HfZr2Co2Pd2As4 (space group Pm, #6) | DFT-r2SCAN | energy above hull 36 meV/atom | cohesive energy 5.06 eV/atom | states at Fermi level 0.32 per eV per atom | unenhanced Sommerfeld coefficient 8.4 mJ/(mol K²) | density 8.82 g/cm³ | formation energy with spin-orbit coupling -0.799 eV/atom